Computed values

formula & space group & theory & remark & result \\
\hline
Ag6 Gd1 Ge2 & I4/mmm, tetragonal & r²SCAN & - & unit cell volume 337.9 Å³; number of formula units Z 2 \\
Mo4 Nb1 & I4/m, tetragonal & r²SCAN & - & cell volume V 160.5 Å³; number of formula units Z 2 \\
Pb2 Se1 Sn1 Te2 & Imm2, orthorhombic & SevenNet-0 (machine-learned potential) & - & unit cell volume 399.6 Å³; number of atoms in the cell 12; volume per atom 33.30 Å³ \\
Cu2InGaTe2Se2 & Fmm2 & r²SCAN & - & cell volume (32 atoms) 828.8 Å³ \\
trigonal Se & P3121 & LDA & doubtful: it relaxed to a cell whose proportions differ from the given one's by over 8% & cell volume V 68.29 Å³; number of atoms in the cell 3 \\
Ag2 Ge3 Hg1 Yb3 & Imm2, orthorhombic & r²SCAN & - & volume of the conventional unit cell (Z = 4) 759.7 Å³ \\
anti-PbCl2-type Cs$_2$Se & - & r²SCAN & - & unit cell volume (12 atoms) 539.3 Å³ \\
Hg3As2Br2 & P-1 & r2SCAN+D3(BJ) & - & cell volume (7 atoms) 210.0 Å³ \\